LaPt2Ga2 [P4/nmm] / r2SCAN / reflectance at 450 nm: 46 % / reflectance at 550 nm: 49 % / reflectance at 633 nm: 59 % / reflectance at 650 nm: 60 %
Al2Pt9W [No. 123] / r2SCAN / reflectance at 450 nm: 61 % / reflectance at 550 nm: 62 % / reflectance at 633 nm: 60 % / reflectance at 650 nm: 60 %
Au3Cd [No. 139] / r2SCAN / reflectance at 450 nm: 54 % / reflectance at 550 nm: 69 % / reflectance at 633 nm: 84 % / reflectance at 650 nm: 87 %
B4Ru3Sc [No. 63] / r2SCAN / reflectance at 450 nm: 49 % / reflectance at 550 nm: 51 % / reflectance at 633 nm: 52 % / reflectance at 650 nm: 52 %